DFT results

Within r2SCAN, the (001) surface of ReOs3Ir3 (space group Pbcm) is found to have a surface energy γ of 2.93 J/m².
Cu2V4O11(20-1) surface (space group C2/m) was studied in r2SCAN+U+rVV10 (remark: perhaps lowered by a distortion), where its surface energy γ equals 0.69 J/m².
HfRhPdSn(110) surface (space group F-43m) (t_film = 4.6 Å) was studied in PBEsol, where its surface energy γ equals 1.42 J/m².
The (001) surface of NaBa7(O2)8 (space group I4mm) was studied in PBEsol, where its surface energy γ equals 0.27 J/m².
Rb2LiCrBr6(10-10) surface (space group P-3m1) (t_film = 18.9 Å) was studied in HSE06, where its surface energy γ equals 0.08 J/m².
Within r2SCAN, the (110) surface of rock-salt ScP (space group Fm-3m) (ending in half a plane of ScP over ScP) is found to have a surface energy γ of 1.31 J/m².
Nb4BN2(023) surface (space group Cmcm) was studied in r2SCAN, where its surface energy γ equals 2.24 J/m².
Sc2OI3(001) surface (space group C2/m) was studied in r2SCAN+rVV10, where its surface energy γ equals 0.13 J/m².